Computed values

crystal & space group & theory & remark & result \\
\hline
Ca3As2P & P-62m & r2SCAN & - & cell volume V 306.5 Å³; number of formula units Z 2 \\
C15 SmRh2 & - & rev-vdW-DF2 & - & cell volume V 431.0 Å³; number of atoms in the cell 24 \\
Zr6MnAu & Cmmm & MACE-MPA-0 (machine-learned potential) & - & cell volume V (16 atoms) 334.3 Å³ \\
MnP-type RuAs & - & r2SCAN & - & cell volume V 121.8 Å³; number of atoms in the cell 8; volume per atom 15.22 Å³ \\
wurtzite BP & P63mc & PBEsol & - & cell volume V (4 atoms) 46.20 Å³ \\
SrTiO3 & Amm2 & LDA & doubtful & cell volume V (Z = 2) 115.3 Å³ \\
BeMn3Se4 & R3m & HSE06 & not the ground state & cell volume V (hexagonal axes, 24 atoms) 575.3 Å³; volume per atom 23.97 Å³ \\
2H-BaMnO3 & P63/mmc & PBEsol & - & cell volume V 133.3 Å³; number of atoms in the cell 10 \\
CaBiI & P4/nmm & r2SCAN+rVV10 & - & cell volume V 194.0 Å³; number of formula units Z 2; volume per atom 32.34 Å³ \\
C18H16Cl2N4O2Se2 & P-1 & HSE06+D3 & - & cell volume V (Z = 1) 503.0 Å³ \\
KBeAs & P4/nmm & r2SCAN+rVV10 & - & cell volume V (6 atoms) 125.0 Å³ \\
CsB3O5 & P212121 & revPBE+D3 & - & cell volume V (36 atoms) 504.0 Å³ \\
Sc3Zn2Ga & P-3m1 & PET-MAD-S 1.6 (machine-learned potential) & - & cell volume V 111.3 Å³; number of formula units Z 1 \\
MnCoCuGa & F-43m & r2SCAN & - & cell volume V 201.0 Å³; number of atoms in the cell 16 \\
Li2InGaTe4 & Pm & HSEsol & - & cell volume V 243.8 Å³; number of formula units Z 1; volume per atom 30.48 Å³ \\
CsIBr2 & R-3m & PBEsol & - & cell volume V (hexagonal axes) 463.0 Å³; number of atoms in the cell 12; volume per atom 38.58 Å³ \\
cubic KCdF3 & Pm-3m & PBEsol & - & cell volume V 84.75 Å³; number of formula units Z 1 \\
ThGeTe & I4/mmm & PET-MAD-S 1.6 (machine-learned potential) & - & cell volume V 327.7 Å³; number of atoms in the cell 12 \\
K3Sb & P63/mmc & PBEsol & - & cell volume V 332.2 Å³; number of formula units Z 2 \\
TaTiSi2 & Cmmm & RPBE & - & cell volume V (8 atoms) 125.4 Å³ \\
Ti3TcZn2 & P-3m1 & r2SCAN & - & cell volume V (6 atoms) 90.42 Å³ \\
TiPdAuIn & F-43m & PBEsol & - & cell volume V (Z = 4) 269.5 Å³ \\
Ta2NbCN2 & Amm2 & PET-MAD-S 1.6 (machine-learned potential) & - & cell volume V 139.6 Å³; number of atoms in the cell 12 \\
Rb2GdIrO6 & Fm-3m & r2SCAN & - & cell volume V (Z = 4) 588.4 Å³ \\